DFT results

r2SCAN+U run on SrBi2O4 (space group C2/m) finished: net moment per formula unit = 0.00 μB
r2SCAN+rVV10 run on Na₂KAs (space group Fm-3m, cubic) finished: net moment per formula unit = 0.00 μB
HSE06 hybrid DFT run on Pt₂Co₅ (space group C2/m, monoclinic) finished: net moment per formula unit = 10.76 μB
r2SCAN meta-GGA run on Al₅Ba₄SiAsO₁₂ (space group I-4, tetragonal) finished: net moment per formula unit = 0.00 μB
HSE06+D3 run on W₃Se₄S₂ (space group Cmcm, orthorhombic) finished: net moment per formula unit = 0.00 μB
r2SCAN+U run on IrCeSr₂O₆ (space group P2₁/c, monoclinic) finished: net moment per formula unit = 1.0 μB
r2SCAN meta-GGA run on Mo₃TiZrHf (space group P-6m2, hexagonal) finished: net moment per formula unit = 0.00 μB
r2SCAN meta-GGA run on Ir₆MnRe (space group P4/mmm, tetragonal) finished: net moment per formula unit = 0.00 μB